Computed values

Task: estimate the AMSET without the carriers' screening of phonons (r2SCAN's bands fitted to HSE06's, with spin-orbit coupling) result for S4N2 [P42nm].
Answer: ratio of POP to total scattering rate for electrons in the pristine crystal at T = 300 K 78 %, thermoelectric power factor (PF) anisotropy ratio, best/worst axis, with electron doping optimised for the best axis (AMSET, T = 300 K) 2.8, (S²σ)_max along the best-performing axis (n-type, T = 300 K, AMSET) 3.8 μW/(cm K²), AMSET n-type conductivity at 300 K for n = 10¹⁹ cm⁻³ 10 S/cm and μ_e (n = 10¹⁹ cm⁻³, 300 K, AMSET) 6 cm² V⁻¹ s⁻¹

Q: What does AMSET without the carriers' screening of phonons (r2SCAN's bands fitted to HSE06's, with spin-orbit coupling) give for GaAlSb2 [I-42d] (temperature: 300, bands: hse06, carriers: electrons, doping: 19)?
A: The ratio of POP to total scattering rate for electrons in the pristine crystal at T = 300 K is 57 %, the 1/τ_POP (electrons, pure crystal, 300 K) is 5.1 per ps, the AMSET n-type conductivity at 300 K for n = 10¹⁹ cm⁻³ is 730 S/cm and the n-type Seebeck coefficient S (10¹⁹ cm⁻³, 300 K, AMSET) is -244 μV/K.